Computed values

| compound | symmetry | method | plasma frequency [eV] | rms Fermi velocity ⟨v_F²⟩^(1/2) [×10⁵ m/s] | ρ_0λ product [×10⁻¹⁶ Ω m²] | plasma frequency along the direction where it is lowest [eV] | largest principal value of ω_p [eV] | resistivity–mean free path product along the best axis [×10⁻¹⁶ Ω m²] |
|---|---|---|---|---|---|---|---|---|
| Ag₃Sb₄Te₈ | No. 12 | r2SCAN+rVV10 | 2.86 | 4.48 | 29.5 | 2.59 | 3.21 | 24.1 |
| La₂Ni₂Te | No. 187 | r2SCAN+rVV10 | 2.20 | 2.26 | 24.6 | 1.27 | 2.54 | 19.1 |
| La₄PTe₃ | No. 166 | r2SCAN+rVV10 | 3.29 | 5.41 | 26.5 | 2.62 | 3.58 | 22.9 |
| NiZn₄ | No. 87 | r2SCAN | 6.29 | 9.15 | 12.3 | 6.19 | 6.48 | 11.7 |
| WNi₄Cu | No. 12 | r2SCAN | 3.48 | 2.52 | 11.6 | 3.18 | 3.65 | 10.4 |
| Zr₄CoAg | No. 124 | r2SCAN | 2.03 | 1.87 | 24.5 | 2.00 | 2.08 | 23.6 |
| Ca3Pd3Tl2Pb | Amm2 | r2SCAN | 3.94 | 5.84 | 20.9 | 3.71 | 4.19 | 18.3 |
| Zr₂Rh₅Pt | No. 55 | r2SCAN | 5.27 | 5.02 | 9.52 | 5.02 | 5.62 | 8.60 |
| Sr₂Pt₂GaSn₃ | No. 8 | r2SCAN | 4.12 | 6.72 | 20.4 | 3.74 | 4.31 | 18.8 |
| Ca₃Rh₄Ge₄ | No. 71 | r2SCAN | 3.49 | 4.67 | 20.3 | 2.62 | 4.51 | 13.3 |
| LaRu₂Ga₃ | No. 63 | r2SCAN | 3.39 | 3.93 | 18.0 | 2.99 | 3.92 | 13.4 |
| SrCo₂As₂ | No. 139 | r2SCAN | 3.24 | 3.82 | 19.0 | 2.86 | 3.42 | 17.2 |
| GdNiAl₂ | No. 63 | r2SCAN | 3.86 | 4.70 | 17.4 | 3.34 | 4.38 | 13.6 |
| LaPd4Ge | Cmmm | r2SCAN | 3.93 | 4.67 | 16.1 | 3.13 | 4.29 | 13.0 |
| BaAg2Al2 | P4/nmm | r2SCAN | 4.31 | 5.34 | 15.5 | 3.62 | 4.62 | 12.5 |
| Sc₂NbGa₃ | No. 65 | r2SCAN | 3.88 | 4.21 | 15.4 | 3.01 | 4.39 | 11.8 |